| Compound | Symmetry | System | measured | Functional | Computed energy band gap [eV] |
|---|---|---|---|---|---|
| chalcopyrite CuGaSe2 | - | -1.6% biaxial strain in the (110) plane | unstrained CuGaSe2 (I-42d): band gap = 1.68 eV (bulk) | HSE | 1.50 |
| Co2Sc2Ta | Immm | - | - | r²SCAN | 0.00 |
| C14H15ClN2OPd | P-1 | - | - | HSE | 3.58 |
| Ba2Cu3FO6Y | Pmmm | - | - | r²SCAN | 0.40 |
| AgF6V | R-3 | - | - | HSE | 2.21 |
| AgCu3Ga2 | P3m1 | - | - | GGA-PBEsol | 0.00 |
| Au2Ba3Bi2 | C2/m | - | - | r2SCAN+rVV10 | 0.00 |
| HfTa4Ti | F-43m | - | - | HSE | 0.00 |
| BCo2NiSc | P4/mmm | - | - | r²SCAN | 0.00 |
| TaCrC | P3m1 | +1.5% biaxial strain in the (11-20) plane | - | HSE | 0.00 |
| Au3In | Pm-3m | - | - | HSE | 0.00 |
| AsCo4GeMn2 | P4/mmm | - | - | r²SCAN | 0.00 |
| Cu2MoO12Sr4W | P4/m | - | - | HSE | 3.13 |
| C12H15ClN2OS | P-1 | - | - | HSE | 4.36 |
| Al2MnO8W | Cmmm | (100) surface, 9.3 Å film | - | AM05 | 0.00 |
| AlHfIrMg | F-43m | - | - | HSE | 1.51 |
| AsCaMnPRh | Imm2 | - | - | HSE | 0.00 |
| Cu3In3S4Se2 | P-4m2 | - | - | r²SCAN | 0.18 |
| alpha-B2BaO4 | - | - | B2BaO4 (β, R3c): band gap = 6.2 eV | r²SCAN | 5.07 |
| sphalerite-type CdSe | - | -3% biaxial strain in the (110) plane, other dimensions held | unstrained CdSe (sphalerite, F-43m): band gap = 1.7 eV (300 K, direct) | HSE | 1.56 |
| Ca2O8Ti3 | C2/m | - | - | HSE | 4.48 |
| AlAuBaSn2 | I4mm | - | - | r²SCAN | 0.00 |
| K2O12RuTe3 | R-3m | - | - | HSE | 2.31 |
| VW3 | Immm | - | - | BLYP | 0.00 |